Calculations on Sr2Rh4PdSb3 in P-4m2 with r²SCAN yield an elastic shear modulus of 29.6 GPa, a Young's modulus E of 81.6 GPa, a Poisson's ratio of 0.38, a crystallographic density Dx of 8.29 g/cm³, a hydrostatic bulk modulus of 107 GPa and a universal anisotropy of 0.83.
With r²SCAN, we obtain for CoBe2 in Cmcm an elastic shear modulus of 129 GPa and a Young's modulus E of 313 GPa.
With r²SCAN, we obtain for TmNb2B6 in P6/mmm an elastic shear modulus of 217 GPa and a Young's modulus E of 506 GPa.
Calculations on TbCoSn2 in P-1 with r²SCAN yield an elastic shear modulus of 33.2 GPa, a Young's modulus E of 87.5 GPa, a Poisson's ratio of 0.32, a crystallographic density Dx of 8.56 g/cm³, a hydrostatic bulk modulus of 78.8 GPa and a universal anisotropy of 1.2.
With r²SCAN, we obtain for Zr5VSb2 in I4/mcm an elastic shear modulus of 52 GPa and a Young's modulus E of 135 GPa.
Calculations on Nb6O in Fddd with r²SCAN yield an elastic shear modulus of 64 GPa and a Young's modulus E of 174 GPa.
Calculations on Sr3CoN3 in P63/m with r²SCAN yield an elastic shear modulus of 36.8 GPa, a Young's modulus E of 92.3 GPa, a Poisson's ratio of 0.25, a crystallographic density Dx of 4.56 g/cm³, a hydrostatic bulk modulus of 60.7 GPa and a universal anisotropy of 0.14.
Calculations on CaNiIn in C2/m with r²SCAN yield an elastic shear modulus of 26.6 GPa, a Young's modulus E of 68.3 GPa, a Poisson's ratio of 0.28, a crystallographic density Dx of 5.41 g/cm³, a hydrostatic bulk modulus of 51.5 GPa and a universal anisotropy of 1.5.
Calculations on KPd6Se2 in P4/mmm with r²SCAN yield an elastic shear modulus of 22 GPa and a Young's modulus E of 60 GPa.
Calculations on CuMnFeS4 in P4122 with r²SCAN yield an elastic shear modulus of 39.3 GPa, a Young's modulus E of 102 GPa, a Poisson's ratio of 0.30, a crystallographic density Dx of 4.21 g/cm³, a hydrostatic bulk modulus of 86.9 GPa and a universal anisotropy of 0.15.
With r2SCAN+rVV10, we obtain for La4ZnTe3 in Cmmm an elastic shear modulus of 26.9 GPa, a Young's modulus E of 69.4 GPa, a Poisson's ratio of 0.29, a crystallographic density Dx of 6.31 g/cm³, a hydrostatic bulk modulus of 55.5 GPa and a universal anisotropy of 2.8.
Calculations on Ni2HfAl in P63/mmc with r²SCAN yield an elastic shear modulus of 74.9 GPa, a Young's modulus E of 196 GPa, a Poisson's ratio of 0.31, a crystallographic density Dx of 9.44 g/cm³, a hydrostatic bulk modulus of 169 GPa and a universal anisotropy of 0.03.
With r2SCAN+rVV10, we obtain for C14H20CoN10O8 in P-1 an elastic shear modulus of 7.7 GPa, a Young's modulus E of 21.0 GPa, a Poisson's ratio of 0.37, a crystallographic density Dx of 1.84 g/cm³, a hydrostatic bulk modulus of 26.0 GPa and a universal anisotropy of 6.9.
With r²SCAN, we obtain for MgZrIrCu in F-43m an elastic shear modulus of 46.8 GPa, a Young's modulus E of 127 GPa, a Poisson's ratio of 0.36, a crystallographic density Dx of 9.47 g/cm³, a hydrostatic bulk modulus of 146 GPa and a universal anisotropy of 1.6.
With r²SCAN, we obtain for Nb2Rh3Pt3 in Pmmm an elastic shear modulus of 134 GPa, a Young's modulus E of 346 GPa, a Poisson's ratio of 0.29, a crystallographic density Dx of 14.9 g/cm³, a hydrostatic bulk modulus of 276 GPa and a universal anisotropy of 0.21.
Calculations on Li2AuAl in F-43m with r²SCAN yield an elastic shear modulus of 37 GPa and a Young's modulus E of 95 GPa.